Computed values

α-O3SiSr by PBEsol -> conventional cell volume 889.5 Å³, number of formula units Z 12
cubic O3SrTi (space group Pm-3m) by r²SCAN0 -> unit-cell volume (5 atoms) 58.45 Å³
AlCo6P4 (space group P-6m2) by r²SCAN+rVV10 -> conventional cell volume 120.0 Å³, number of formula units Z 1
AsIn (space group P4/nmm) by r²SCAN+rVV10 -> cell volume (Z = 2) 96.88 Å³, volume per atom 24.22 Å³
Sc5Pd4Ge6 (space group Immm) by r2SCAN -> unit cell volume (Z = 2) 525.3 Å³
FLiO4PV (space group P-1) by r²SCAN+U -> conventional cell volume (Z = 2) 175.2 Å³
Au3Ag2In (space group P-6m2) by PBEsol -> unit cell volume (6 atoms) 106.3 Å³
HfSi4Ti (space group F222) by MACE-MPA-0 (machine-learned potential) -> unit cell volume (24 atoms) 363.7 Å³, volume per atom 15.15 Å³
CoCr2O6Sn (space group R3) by r2SCAN -> unit cell volume (hexagonal axes, 30 atoms) 313.9 Å³
AlMg2Tl (space group F-43m) by PET-OMat-S (machine-learned potential) -> volume of the conventional unit cell (Z = 4) 363.8 Å³, volume per atom 22.74 Å³
AlCoRh (space group P3m1) by MACE-MPA-0 (machine-learned potential) -> volume of the unit cell (Z = 1) 39.34 Å³, volume per atom 13.11 Å³
Ga4PtSr2Zn3 (space group P-4m2) by optB88-vdW -> conventional cell volume (10 atoms) 209.8 Å³, volume per atom 20.98 Å³
CrFeGa2Rh4 (space group P4/mmm) by r2SCAN -> unit-cell volume (8 atoms) 108.1 Å³
Dy2Mn12P7 (space group P-6) by r2SCAN -> cell volume V (21 atoms) 295.5 Å³
Al2As2Ga2NP (space group Cm) by PBE -> unit-cell volume (Z = 4) 612.2 Å³
stannite Cu2MnSe4Sn by r2SCAN -> cell volume (16 atoms) 379.0 Å³
AlBaCu2 (space group R3m) by r2SCAN -> cell volume (hexagonal axes, 12 atoms) 279.1 Å³, volume per atom 23.26 Å³
BaHgTl (space group P63/mmc) by r2SCAN -> unit-cell volume (6 atoms) 199.8 Å³, volume per atom 33.30 Å³
AgCd3GaS5 (space group P1) by r²SCAN+rVV10 -> unit cell volume 469.8 Å³, number of atoms in the cell 20
CaO2Sb2Se3Sr (space group Cm) by OFR2 -> cell volume V (18 atoms) 402.8 Å³
defect chalcopyrite Al2CdSe4 by HSEsol -> unit cell volume 353.1 Å³, number of atoms in the cell 14, volume per atom 25.22 Å³
AuMn3Zn4 (space group Cmmm) by PBEsol -> conventional cell volume 215.6 Å³, number of atoms in the cell 16
Cl2N2SnZr (space group Pmm2) by PBE+D3(BJ) -> unit cell volume (Z = 1) 118.0 Å³
defect chalcopyrite Al2Se4Zn by r2SCAN -> unit cell volume 338.5 Å³, number of formula units Z 2
Fe2HfNb (space group Fm-3m) by r2SCAN -> cell volume V (Z = 4) 240.3 Å³
GeS4Zn2 (space group I-42m) by LDA -> conventional cell volume (Z = 2) 277.0 Å³
BaLiTl4 (space group Cmcm) by r2SCAN -> volume of the conventional unit cell (24 atoms) 692.9 Å³
IInO (space group Cmcm) by vdW-DF3-opt2 -> volume of the conventional unit cell (12 atoms) 308.6 Å³, volume per atom 25.72 Å³
CoPS3 (space group C2/m) by r²SCAN+rVV10 -> cell volume 348.4 Å³, number of atoms in the cell 20
Ge6Ir6U (space group P6/mmm) by r2SCAN (remark: not the ground state) -> cell volume V (13 atoms) 209.5 Å³
NiPtSe2 (space group P-3m1) by MACE-MPA-0 (machine-learned potential) -> cell volume V (Z = 1) 70.46 Å³, volume per atom 17.61 Å³
Ca2LaNSn (space group P4/mmm) by r2SCAN -> volume of the unit cell 122.4 Å³, number of atoms in the cell 5, volume per atom 24.48 Å³